Calculated properties

| Crystal | Space group | System | Method | Remark | Result |
|---|---|---|---|---|---|
| Zr-Zn-Al compound Zr3Zn2Al3 | Cmcm, no. 63 | - | r2SCAN meta-GGA | - | avg. Bader vol. (Zr) 16.9 Å3; avg. Bader vol. (Zn) 22.6 Å3; avg. Bader vol. (Al) 16.3 Å3 |
| Y3Zn4Si4 (yttrium zinc silicide) | Immm, no. 71 | - | r2SCAN meta-GGA | - | plasma frequency 3.71 eV; root mean square (RMS) electron velocity on the Fermi surface 6.10 ×10⁵ m/s; resistivity–mean free path product (ρλ) 23.2 ×10⁻¹⁶ Ω m²; smallest principal plasma frequency 3.32 eV; largest principal plasma frequency 3.95 eV; ρ × λ (best axis) 21.8 ×10⁻¹⁶ Ω m² |
| Ca-Mg-Sn compound Ca2MgSn9 | P4/mmm, no. 123 | - | r2SCAN meta-GGA | - | average volume per atom 26 A^3/atom |
| 3C-SiC | F-43m, no. 216 | Sn_C defect | HSE06 hybrid DFT | - | 300 K emission peak width (FWHM) for capture of a CBM electron by the +1 charge state 0.45 eV |
| double perovskite ReMnSr2O6 (001) surface | - | terminated by 2 O, with MnRe beneath | r2SCAN meta-GGA | - | vacuum work function 5.0 eV |
| Cu2WO4 (copper tungsten oxide) | P-1, no. 2 | - | r2SCAN meta-GGA | - | phonon frequency ω of the mode with the highest Raman intensity 928 cm⁻¹; integrated intensity of the strongest Raman line as a percentage of the total 38; Raman scattering efficiency of the most intense mode 7600 ×10⁻⁹ per cm per sr; differential Raman cross section per unit volume summed over all lines 20000 ×10⁻⁹ per cm per sr; directionally averaged high-frequency permittivity 6.47 |
| Ti-Pt-Zn compound Ti3Pt2Zn | Pmma, no. 51 | - | HSE06 hybrid DFT | - | average DOS within approximately ±0.4 eV of the Fermi level 0.383 states/eV per atom; spin polarisation in the vicinity of the Fermi level 18.53 % |
| Sr3OsO6 (strontium osmium oxide) | P-1, no. 2 | (100) facet, O-terminated, with 2 Sr beneath | r2SCAN meta-GGA | - | vacuum work function 3.2 eV |
| SrPdF6 (strontium palladium fluoride) | R-3m, no. 166 | - | r2SCAN meta-GGA | - | NN Pd–F separation 1.91 Å; NN Sr–F separation 2.69 Å |
| NbS2I2 | C2/m, no. 12 | - | r²SCAN+rVV10 | - | effective mass of electrons in the layer plane 0.81 m0; electron effective mass for density of states calculations 1.1 m0; NC (300 K) 2.8e+19 cm^-3; energy of the next conduction band above the lowest one 0.53 eV; hole eff. mass 2.3 m0; hole mass mh along the layers 2.1 m0 |
| C12H32Br2CuO10 | P-1 | - | r²SCAN+rVV10 | - | magnetic moment per atom 0.0 μB per atom |
| V15Mg7LiAsO32 | Cm, no. 8 | - | HSE06 hybrid DFT | - | calculated energy band gap 1.8 eV |
| Y-Zn-Sn compound YZnSn | P63/mmc, no. 194 | (10-14) facet, Zn-terminated, with Sn beneath | r2SCAN meta-GGA | - | shift of the outer Zn atoms toward the vacuum, relative to the slab midplane -0.51 Å |
| Mo2NCl7 | P-1, no. 2 | - | r²SCAN+U+rVV10 | - | depth of the other spin channel's band edge below the valence band maximum 0.81 eV; fully spin-polarised energy range at the bottom of the conduction band 0.62 eV |
| Fm-3m Ag(100) on R-3m NaHoS2(10-14) | - | - | r²SCAN+rVV10 | - | d_min (film–substrate) 2.72 Å; interface dipole potential step ΔV 0.970 eV |
| TaNb4S8 | P63/mmc | - | r2SCAN meta-GGA | - | formation energy -1.3 eV/atom |
| Sr-Pd-Au-Al compound Sr2Pd3AuAl4 | P-4m2, no. 115 | - | r2SCAN meta-GGA | - | Fermi-level DOS including spin-orbit effects 0.51 per eV per atom |
| Ca-Au-Al compound CaAu4Al3 | P4/mmm, no. 123 | - | r2SCAN meta-GGA | - | plasma frequency 6.12 eV; root mean square (RMS) electron velocity on the Fermi surface 9.07 ×10⁵ m/s; resistivity–mean free path product (ρλ) 12.6 ×10⁻¹⁶ Ω m²; smallest principal plasma frequency 3.67 eV; largest principal plasma frequency 7.03 eV; ρ × λ (best axis) 9.82 ×10⁻¹⁶ Ω m² |
| Ta2Se9 | P-1 | - | HSE12 | - | calculated largest Eg near the Fermi energy 1.558 eV; calculated electronic gap between occupied and empty levels 1.558 eV |
| Fr2Fe3S4 (francium iron sulfide) | Ibam, no. 72 | 57Fe Mössbauer spectrum | r²SCAN+rVV10 | - | average Mössbauer isomer shift with respect to α-iron 0.54 mm/s |
| double perovskite NbLa2LiO6 | - | +2.4% biaxial strain in the (001) plane | HSE06 hybrid DFT | - | calculated energy band gap 5.1 eV |
| YB3H12 | Fm-3c, no. 226 | Hf_Y defect | r²SCAN with HSE06 band edges | - | FWHM at room temperature of the luminescence from hole capture by a centre of charge 0 0.62 eV |
| Y3ScS6 (yttrium scandium sulfide) | P21/m, no. 11 | - | r2SCAN meta-GGA | - | NN Sc–S separation 2.54 Å; NN Y–S separation 2.64 Å |
| InGaZnO4 (indium gallium zinc oxide) | P2/m, no. 10 | Sn_In–v_Zn complex, an ordered alloy | PBE0 | Sn_In–v_Zn can rearrange into a lower defect | pair binding energy for Sn_In (q = +1) + v_Zn (q = -2) -> (Sn_In–v_Zn) (q = -1) (energy cost of separating the pair) 0.71 eV |